First-principles data

crystal, space group, method, remark, result
orthorhombic Na₂CdTe₂, #72, hybrid DFT (HSE06), -, calculated least direct gap 2.23 eV
tetragonal MgInAlO₄, #91, DFT (r2SCAN), -, calculated least direct gap 3.50 eV
orthorhombic ZnScInTe₃, #63, hybrid DFT (HSE06), -, calculated least direct gap 1.34 eV; calculated band gap with spin-orbit coupling 1.00 eV; calculated least direct gap with spin-orbit coupling 1.24 eV
monoclinic PrNd₂Pm₃N₆, #12, hybrid DFT (HSE06), 4f levels left out, calculated least direct gap 0.73 eV
trigonal ErYCBr₂, #156, r2SCAN+rVV10, 4f levels left out, calculated least direct gap 1.18 eV
SrIrO3, Cmcm, hybrid DFT (HSE06), -, calculated least direct gap 0.76 eV
tetragonal SrWO₄, -, r2SCAN+U, -, calculated least direct gap 5.03 eV; calculated band gap with spin-orbit coupling 4.98 eV
tetragonal Rb₂NaNbTe₄, #121, hybrid DFT (HSE06), -, calculated least direct gap 1.56 eV; calculated band gap with spin-orbit coupling 1.41 eV; calculated least direct gap with spin-orbit coupling 1.41 eV